DFT results

Boltzmann equation in the hybrid HSE06 gives Hf2Ta2O9 (P2/m, monoclinic) (temperature: 300, grain: 20) a direction-averaged lattice thermal conductivity κ_lat at 300 K from the HSE06 phonon BTE of 11.21 W m⁻¹ K⁻¹, a HSE06 Boltzmann-transport lattice thermal conductivity κl along the poorest-conducting direction at 300 K of 5.37 W m⁻¹ K⁻¹, a ratio of largest to smallest principal lattice thermal conductivity at 300 K from the phonon Boltzmann equation at the HSE06 level of 2.88, a HSE06-BTE average phonon linewidth normalized by frequency at 300 K of 1.80 %, a wave-like tunneling fraction of κL at 300 K from the Boltzmann transport equation with HSE06 of 4.00 % and a κl,avg (HSE06, T = 300 K, grain size 20 nm) of 5.7 W m⁻¹ K⁻¹.